LaNiTeO6 (C2) / r2SCAN+U / E_hull: 0.0 meV per atom / ρ: 5.90 g/cm3 / formation energy per atom including spin-orbit coupling: -1.973 eV/atom
Ca2MnAl2Si3O13 (P21/m) / r2SCAN+U / hole eff. mass (b direction): 6.9 m₀
ordered Mg0.5Zn0.5Se (Pmc21), Mg-site Al (Al_{Mg}) / HSE / (1+/0) donor level above the valence band: 2.96 eV / (1+/0) donor level below the conduction band: 0.04 eV
Ag8TiS6 (Pna21) / r²SCAN / silver 4d occupation number per atom: 9.8 / centroid of the occupied Ag 4d PDOS (E_VBM = 0): -3.44 eV / titanium 3d occupation number per atom: 2.7 / centroid of the occupied Ti 3d PDOS (E_VBM = 0): -2.56 eV / sulfur 3p occupation number per atom: 4.9 / centroid of the occupied S 3p PDOS (E_VBM = 0): -2.93 eV
BaAgCuBr5 (C2/c) / r2SCAN+U+rVV10 / calculated electronic band gap: 0.00 eV
Y2Pd9Cu (P4/mmm) / r²SCAN / product of resistivity and electron mean free path along the least favourable axis: 16.6 ×10⁻¹⁶ Ω m² / current spin polarization: 4 %
Ba7IrAu3 (Cm) / r²SCAN / first-neighbor distance r(Ba–Ir): 2.91 angstrom / first-neighbor distance r(Ba–Au): 3.24 angstrom
ordered Sr0.75Ca0.25Zn (P4/mmm), Ca-site Hf (Hf_{Ca}), sublattice concentration 1/4 / GGA-PBEsol / DOS within ~0.4 eV of EF: 0.676 states/eV per atom
Y5Rh4Ir (P4/mmm) / r²SCAN / calculated electronic band gap: 0.00 eV
Pb3Zn3SeTe5 (P3m1), using the Cd3Zn3SeTe5 cell parameters / rVV10 / calculated electronic band gap: 0.00 eV
Mg4SnSiO8 (P3m1), -1% strain applied along the [1-100] axis / r²SCAN / effective mass of electrons: 0.45 m₀
Mg5PtIn (P4/mmm) / r²SCAN / unscreened Drude plasma energy: 6.06 eV / minimum Drude plasma frequency over polarization directions: 5.65 eV / energy of the lowest-lying plasmon: 11.81 eV / LSPR quality factor −ε′/ε″ (λ = 633 nm): 0.50 / solar absorptance αs (opaque): 27 % / luminous transmittance T_lum for a 10 nm thin film: 22 %
Mg2AgGa2Al2 (C2/m) / r²SCAN / ε″ (interband, 3 eV): 13 / ε″ (interband, 5 eV): 2.7
Cr2Pt9Ge (P4/mmm) / r²SCAN / average volume per atom: 14.9 Å3/atom
Y3CuGeSe7 (P63) / HSE06 + SOC / σa/τ (undoped, 900 K): 2.5e-05 ×10¹⁸ per Ω m s / c-axis electrical conductivity per relaxation time σ/τ of the undoped material at 900 K: 4e-05 ×10¹⁸ per Ω m s
C3H5N9O3 (P21) / r2SCAN+rVV10 / second-order elastic constant C11: 40.3 GPa / second-order elastic constant C12: 11.7 GPa / second-order elastic constant C13: 8.9 GPa / second-order elastic constant C22: 62.2 GPa / second-order elastic constant C23: 7.4 GPa / second-order elastic constant C33: 38.6 GPa
Ca8Cr3IrV4O24 (P-1) / r2SCAN+U (remark: the magnetic order is undecided) / magnetisation μ0M: 0.08 T / energy by which FM order is favored over the best competing order: -22.3 meV per magnetic atom
Ca2NH (Fd-3m) / r²SCAN / E_hull: 0.0 meV per atom / cohesive energy per atom: 3.77 eV/atom / ρ: 2.48 g/cm3
ordered CaIn0.25Ga0.75 (Pmm2) / r²SCAN (remark: metallic, and in good metals electrons carry most of the heat) / K/μ: 1.42 / vl: 4.43 km/s / speed of sound (transverse waves): 2.67 km/s / average elastic wave velocity vm: 2.96 km/s / characteristic Debye temperature Θ: 294 K / amorphous limit of the lattice thermal conductivity: 0.61 W/m·K
Co2Cu (P-3m1) / GGA-PBEsol / DOS within ~0.2 eV of EF: 0.797 states/eV per atom / average Fermi velocity: 3.524 10⁵ m/s / spin polarisation near the Fermi level: -59.02 % / maximum local spin moment: 1.571 Bohr magnetons
Ag3AuSeS (I213), interstitial H / HSE / (1+/0) donor level above the valence band: 1.00 eV / (1+/0) donor level below the conduction band: 0.00 eV
RbCuZnF6 (Imma) / HSE / calculated electronic band gap: 2.63 eV
Cu2CdGeTe3S (Cm), Ge-site Sb (Sb_{Ge}), Δμ at the growth limit of lowest defect ΔHf / r2SCAN+rVV10 with HSE06 band edges / defect formation enthalpy with the Fermi energy at midgap: 0.98 eV
K3PbIrO6 (R-3c) / r²SCAN / largest spin magnetic moment in an atom-centered sphere: 0.83 Bohr magnetons / average spin splitting within 1 eV below the valence band maximum: 0.002 eV / avg. spin splitting (CBM to CBM + 1 eV): 0.006 eV / energy change from the most favourable altermagnetic order to the most favourable competing order: 2.4 meV per magnetic atom
TaCo (Pnma) / r²SCAN / bulk modulus B: 244 GPa
Sr2Ca2Pt3 (R-3m) / r²SCAN / Drude plasma energy ħΩ_p: 2.26 eV / rms Fermi velocity ⟨v_F²⟩^(1/2): 4.09 ×10⁵ m/s / figure of merit ρ0λ: 41.9 ×10⁻¹⁶ Ω m² / ωp,min: 2.23 eV / largest principal plasma frequency: 2.32 eV / resistivity scaling figure of merit ρλ for the best axis: 40.9 ×10⁻¹⁶ Ω m²
Pt4Ag3 (R3) / DFT-LDA / DOS within ~0.2 eV of EF: 0.742 states/eV per atom
Fe6CoAl (P4/mmm) / r2SCAN+DMFT at 600 K with a fixed double counting, paramagnetic / DMFT bandgap Eg in the PM phase: 0.0 eV / max. local √⟨m_z²⟩ (DMFT): 2.47 Bohr magnetons / largest persistent on-site moment along one axis in the paramagnetic DMFT solution: 2.07 Bohr magnetons
BeInAlSeS3 (P1) / GGA-PBEsol / direction-averaged optical dielectric constant: 6.083 / isotropically averaged refractive index n(λ → ∞): 2.466
Cu4NiSi2S7 (P1), neutral Cu vacancy, site 1a at 0.42 0.85 0.3, Cu-rich / r²SCAN / defect formation energy: 0.52 eV
ordered In0.75Ga0.25P (P-43m) / r²SCAN / dE_g/dP: 85.7 meV/GPa / calculated hydrostatic deformation potential of the gap (dE_g/dlnV): -6.20 eV / calculated logarithmic volume derivative of the minimum direct bandgap: -6.20 eV / bulk modulus under hydrostatic loading: 72.3 GPa
Rb2PBr5 (I4mm) / r2SCAN+rVV10 shifted to the HSE06 gap / direct absorption edge (α = 1 μm⁻¹): 3.36 eV / calculated blueshift of the absorption onset from the bandgap: 0.30 eV / direct absorption edge (α = 10 μm⁻¹): 3.40 eV / direct-transition absorption coefficient α(589 nm): 0.00 per μm / ideal solar conversion efficiency of a 0.5 micron thick PV cell without phonon-assisted absorption: 1.8 %